First-principles data

DFT (PBEsol) run on orthorhombic Ga1 La2 Rh1 [Amm2] finished: wavenumber of the lowest-lying optical phonon at the Brillouin zone centre (negative if imaginary) = 58.35 cm-1, λ = 0.822, mean free path of electrons at 300 K = 2.063 nm
r2SCAN meta-GGA run on orthorhombic Ge4 Mg4 Sr3 [Immm] finished: ρλ product along the least favorable axis = 493 ×10⁻¹⁶ Ω m²
r2SCAN meta-GGA run on trigonal Ga6 N1 Zr10 [P3̄1m], (101̄0) surface, outermost layer 2 Ga, subsurface 2 Zr finished: perpendicular relaxation of the outermost gallium atoms away from the slab's central plane = -0.01 Å
HSE06 hybrid DFT run on a-Si₂N₂O, Se_N (remark: this method failed its lab check in oxides; a learned potential made the glass) finished: standard deviation of the (+1/0) charge transition level above the VBM across sites = 0.63 eV, standard deviation of the (0/-1) charge transition level above the VBM across sites = 1.19 eV, standard deviation of the (+1/-1) charge transition level above the VBM across sites = 0.87 eV
r2SCAN meta-GGA run on monoclinic F4 H1 Na2 [P2/m] finished: mh* (∥ b) = 7.3 m₀, effective mass of holes at 13° to the a-axis = 15 m₀
r²SCAN+D3(BJ) run on cubic O8 Ti1 Zn6 [Fm3̄m] finished: V/N = 10.2 A^3/atom
MACE-MPA-0 (machine-learned potential) run on orthorhombic Hf1 Ti1 W6 [Cmmm] finished: formation enthalpy = 0.01 eV atom⁻¹
r2SCAN meta-GGA run on Ca2PdAl3 [P63/mmc] finished: Ca 3d projected DOS at the Fermi level (states/eV per Ca atom) = 0.29, Pd 4d projected DOS at the Fermi level (states/eV per Pd atom) = 0.15, Al 3p projected DOS at the Fermi level (states/eV per Al atom) = 0.38